Within PBEsol+DMFT, PdAu5 in P2/m is found to have a Sommerfeld coefficient γ of 4.374 mJ/(mol K²). Within PBEsol+DMFT, BaCoNiP2(100) in I-4m2 (d_slab = 5.7 Å) is found to have a Sommerfeld coefficient γ of 4.600 mJ/(mol K²). Within PBEsol+DMFT, WCo2Al in Fm-3m (on the lattice of TaCo2Al) is found to have a Sommerfeld coefficient γ of 33.260 mJ/(mol K²). NbZrW in Imma was studied in PBEsol+DMFT, where its Sommerfeld coefficient γ equals 5.766 mJ/(mol K²).